DFT results

PBE gives B12 Na2 Nb3 (space group C2/m) a cell volume per atom of 9.8 Å³ per atom. r2SCAN predicts that ordered Si0.5Sn0.5 (space group Cm) has a wavenumber of the lowest-lying optical phonon at the Brillouin zone centre (negative if imaginary) of 32.75 cm^-1.